{"formula": "Y3IrIn5", "sg": "P-62m, No. 189", "xc": "r2SCAN", "volume of the conventional unit cell (Z = 1) [Å³]": 216.3}
{"formula": "AgCuNiIn", "sg": "F-43m, No. 216", "xc": "LDA", "volume of the conventional unit cell [Å³]": 226.8, "number of atoms in the cell": 16}
{"formula": "La3CuSnS7", "sg": "P63, No. 173", "xc": "r2SCAN", "volume of the conventional unit cell (Z = 2) [Å³]": 569.0}
{"formula": "Ga4As2O9", "sg": "P-4n2", "xc": "r2SCAN", "volume of the conventional unit cell (60 atoms) [Å³]": 720.6, "volume per atom [Å³]": 12.01}
{"formula": "GeSi2", "sg": "P3m1, No. 156", "xc": "PBEsol", "volume of the conventional unit cell [Å³]": 249.7, "number of formula units Z": 4}
{"formula": "CrAg3Te4", "sg": "P-42m, No. 111", "xc": "PET-OMat-S (machine-learned potential)", "volume of the conventional unit cell (Z = 1) [Å³]": 230.5}
{"formula": "TiWO5", "sg": "I4mm", "xc": "PET-OMAD-S (machine-learned potential)", "volume of the conventional unit cell [Å³]": 243.2, "number of atoms in the cell": 14}
{"formula": "trimanganese silicide", "sg": "Fm-3m, No. 225", "xc": "SCAN+rVV10", "volume of the conventional unit cell (Z = 4) [Å³]": 191.5}
{"formula": "Ba2CoRuO6", "sg": "P-3m1", "xc": "r²SCAN+U", "volume of the conventional unit cell (10 atoms) [Å³]": 139.8}
{"formula": "SiGe2N4", "sg": "P21/m, No. 11", "xc": "MACE-MPA-0 (machine-learned potential)", "volume of the conventional unit cell (14 atoms) [Å³]": 167.0, "volume per atom [Å³]": 11.93}
{"formula": "CsLa8Au2Ge2As5Te2", "sg": "R3m, No. 160", "xc": "r²SCAN+rVV10", "volume of the conventional unit cell (hexagonal axes, 60 atoms) [Å³]": 1801}
{"formula": "Zn2GeSiN4", "sg": "I-42m, No. 121", "xc": "AM05", "volume of the conventional unit cell (16 atoms) [Å³]": 172.3}
{"formula": "TlBaO2Br", "sg": "C2/m, No. 12", "xc": "HSE06", "volume of the conventional unit cell [Å³]": 509.4, "number of atoms in the cell": 20}
{"formula": "ordered Sn0.5Si6.5Pb", "sg": "P-42m, No. 111", "xc": "PBEsol", "volume of the conventional unit cell (16 atoms) [Å³]": 364.4}
{"formula": "Ca3GeAs", "sg": "Pm-3m, No. 221", "xc": "PBEsol", "volume of the conventional unit cell [Å³]": 160.8, "number of formula units Z": 1}
{"formula": "Mo6C5", "sg": "C2/m, No. 12", "xc": "PET-OMAD-S (machine-learned potential)", "volume of the conventional unit cell [Å³]": 234.6, "number of formula units Z": 2}